Computed values

* intermetallic Cs₂SrEuBi₂ (P4̄m2): r2SCAN+U Néel temperature 17 K, MFA critical temperature Tc 33 K, asymptotic Curie temperature -35 K, bandwidth of the spin-wave dispersion 2.5 meV, speed of the fastest magnons 1.5 km s⁻¹
* intermetallic TiVIn₂ (P4/mmm): DFT-r2SCAN Néel temperature 1330 K, MFA critical temperature Tc 2060 K, asymptotic Curie temperature -1860 K, bandwidth of the spin-wave dispersion 504 meV
* potassium rhodium oxide (K₄RhO₄) (C2/m): DFT-r2SCAN Néel temperature 1.2 K, MFA critical temperature Tc 4.5 K, asymptotic Curie temperature -3.4 K, bandwidth of the spin-wave dispersion 1.0 meV, speed of the fastest magnons 0.70 km s⁻¹
* Sr3BiMnO6 (P21/c): DFT-r2SCAN Néel temperature 168 K, MFA critical temperature Tc 367 K, asymptotic Curie temperature -376 K, bandwidth of the spin-wave dispersion 52 meV, speed of the fastest magnons 22 km s⁻¹, min. magnon speed 0.60 km s⁻¹
* cesium potassium osmium oxide (Cs₂K₃OsO₆) (C2/m): DFT-r2SCAN Néel temperature 27 K, MFA critical temperature Tc 38 K, asymptotic Curie temperature 2.3 K, bandwidth of the spin-wave dispersion 30 meV, speed of the fastest magnons 11 km s⁻¹, min. magnon speed 3.9 km s⁻¹
* bismuth manganese oxide (Bi₃Mn₂O₇) (Cm): r2SCAN+U Néel temperature 119 K, MFA critical temperature Tc 253 K, asymptotic Curie temperature 167 K, bandwidth of the spin-wave dispersion 62 meV, speed of the fastest magnons 4.1 km s⁻¹
* La3LuCu2O8 (P4mm): DFT-r2SCAN Néel temperature 147 K, MFA critical temperature Tc 352 K, asymptotic Curie temperature -321 K, bandwidth of the spin-wave dispersion 498 meV, speed of the fastest magnons 130 km s⁻¹
* MgCo₂(PO₄)₂F₂ (P1̄): r2SCAN+U Néel temperature 85 K, MFA critical temperature Tc 119 K, asymptotic Curie temperature -121 K, bandwidth of the spin-wave dispersion 17 meV, speed of the fastest magnons 8.2 km s⁻¹, min. magnon speed 4.4 km s⁻¹
* yttrium cobalt oxide (Y₅Co₂O₁₂) (P1): r2SCAN+U Néel temperature 4.3 K, MFA critical temperature Tc 21 K, asymptotic Curie temperature 2.8 K, bandwidth of the spin-wave dispersion 13 meV, speed of the fastest magnons 1.4 km s⁻¹, min. magnon speed 0.35 km s⁻¹
* AgCdF4 (I4/mcm): DFT-r2SCAN Néel temperature 15 K, MFA critical temperature Tc 20 K, asymptotic Curie temperature -13 K, bandwidth of the spin-wave dispersion 12 meV, speed of the fastest magnons 7.1 km s⁻¹, min. magnon speed 3.9 km s⁻¹
* C₄H₆NiO₆ (P2₁/c): r2SCAN+U+rVV10 Néel temperature 18 K, MFA critical temperature Tc 39 K, asymptotic Curie temperature -40 K
* MnGa₂SeS₃ (P1): DFT-r2SCAN Néel temperature 14 K, MFA critical temperature Tc 21 K, asymptotic Curie temperature -38 K, bandwidth of the spin-wave dispersion 3.1 meV, speed of the fastest magnons 2.3 km s⁻¹, min. magnon speed 0.41 km s⁻¹
* LaCuTa₂O₇Br (P4/mmm): DFT-r2SCAN Néel temperature 25 K, MFA critical temperature Tc 62 K, asymptotic Curie temperature -109 K, bandwidth of the spin-wave dispersion 39 meV, speed of the fastest magnons 22 km s⁻¹, min. magnon speed 7.2 km s⁻¹
* MnSn₂(BO₃)₂ (C2/m): r2SCAN+U+rVV10 Néel temperature 3.1 K, MFA critical temperature Tc 17 K, asymptotic Curie temperature -19 K
* bismuth aluminum chromium oxide (BiAlCrO₆) (P4₂nm): DFT-r2SCAN Néel temperature 25 K, MFA critical temperature Tc 39 K, asymptotic Curie temperature -77 K, bandwidth of the spin-wave dispersion 13 meV, speed of the fastest magnons 6.9 km s⁻¹, min. magnon speed 3.6 km s⁻¹
* AgMgZnF6 (C2/c): DFT-r2SCAN Néel temperature 10 K, MFA critical temperature Tc 16 K, asymptotic Curie temperature -6.6 K, bandwidth of the spin-wave dispersion 11 meV, speed of the fastest magnons 6.1 km s⁻¹, min. magnon speed 2.6 km s⁻¹
* potassium strontium osmium oxide (K₂SrOsO₅) (Immm): DFT-r2SCAN Néel temperature 71 K, MFA critical temperature Tc 509 K, asymptotic Curie temperature -470 K, bandwidth of the spin-wave dispersion 178 meV, speed of the fastest magnons 100 km s⁻¹
* Sr₂YNi₂AlO₇ (Ima2): DFT-r2SCAN Néel temperature 117 K, MFA critical temperature Tc 194 K, asymptotic Curie temperature -264 K, bandwidth of the spin-wave dispersion 54 meV, speed of the fastest magnons 19 km s⁻¹
* Mg6MnFeO8 (P4/mmm): DFT-r2SCAN Néel temperature 325 K, MFA critical temperature Tc 458 K, asymptotic Curie temperature -462 K, bandwidth of the spin-wave dispersion 65 meV, speed of the fastest magnons 22 km s⁻¹
* copper manganese oxide (Cu₂Mn₂O₇) (C2/c): DFT-r2SCAN Néel temperature 281 K, MFA critical temperature Tc 477 K, asymptotic Curie temperature -379 K, min. magnon speed 20 km s⁻¹
* C₃H₇MnNO₆ (Pna2₁): r2SCAN+U+rVV10 Néel temperature 1.1 K, MFA critical temperature Tc 1.8 K, asymptotic Curie temperature -2.0 K, bandwidth of the spin-wave dispersion 0.19 meV, speed of the fastest magnons 0.12 km s⁻¹, min. magnon speed 0.05 km s⁻¹
* Tl₂VBr₅Cl (I4mm): r2SCAN+U+rVV10 Néel temperature 1.6 K, MFA critical temperature Tc 3.8 K, asymptotic Curie temperature -3.1 K, bandwidth of the spin-wave dispersion 2.2 meV, speed of the fastest magnons 1.6 km s⁻¹
* K₂MoBr₅Cl (C2): r2SCAN+U+rVV10 Néel temperature 13 K, MFA critical temperature Tc 17 K, asymptotic Curie temperature -20 K, bandwidth of the spin-wave dispersion 4.8 meV, speed of the fastest magnons 3.9 km s⁻¹, min. magnon speed 2.3 km s⁻¹
* sodium lithium cobalt fluoride (NaLi₂CoF₆) (P1): r2SCAN+U Néel temperature 1.3 K, MFA critical temperature Tc 1.8 K, asymptotic Curie temperature -0.72 K, bandwidth of the spin-wave dispersion 0.33 meV, speed of the fastest magnons 0.13 km s⁻¹, min. magnon speed 0.06 km s⁻¹
* lithium palladium fluoride (LiPdF₄) (P2₁/c): DFT-r2SCAN Néel temperature 40 K, MFA critical temperature Tc 85 K, asymptotic Curie temperature -74 K, bandwidth of the spin-wave dispersion 46 meV, speed of the fastest magnons 21 km s⁻¹
* CuZn(SO4)2 (P21/c): r2SCAN+U Néel temperature 13 K, MFA critical temperature Tc 25 K, asymptotic Curie temperature -26 K, bandwidth of the spin-wave dispersion 13 meV, speed of the fastest magnons 8.3 km s⁻¹, min. magnon speed 0.79 km s⁻¹
* strontium palladium iridium oxide (Sr₂PdIrO₆) (C2/m): DFT-r2SCAN Néel temperature 64 K, MFA critical temperature Tc 94 K, asymptotic Curie temperature -75 K, bandwidth of the spin-wave dispersion 20 meV, speed of the fastest magnons 10 km s⁻¹, min. magnon speed 2.2 km s⁻¹
* Mg2Co2P (P4/mbm): DFT-r2SCAN Néel temperature 586 K, MFA critical temperature Tc 960 K, asymptotic Curie temperature 773 K, bandwidth of the spin-wave dispersion 819 meV, speed of the fastest magnons 43 km s⁻¹
* silver mercury bromide (AgHgBr₄) (C2/m): DFT-r2SCAN Néel temperature 47 K, MFA critical temperature Tc 85 K, bandwidth of the spin-wave dispersion 106 meV
* Cs2RuCl4F2 (I4/mmm): r2SCAN+rVV10 Néel temperature 0.64 K, MFA critical temperature Tc 1.7 K, asymptotic Curie temperature -4.4 K, bandwidth of the spin-wave dispersion 0.79 meV, speed of the fastest magnons 0.59 km s⁻¹
* orthorhombic chromium orthovanadate: r2SCAN+U Néel temperature 28 K, MFA critical temperature Tc 41 K, asymptotic Curie temperature -28 K, bandwidth of the spin-wave dispersion 11 meV, speed of the fastest magnons 2.6 km s⁻¹, min. magnon speed 1.8 km s⁻¹ [observed: Néel temperature = 50 K]
* CrPSe₄ (C2/m): r2SCAN+rVV10 Néel temperature 58 K, MFA critical temperature Tc 145 K, asymptotic Curie temperature 145 K, bandwidth of the spin-wave dispersion 50 meV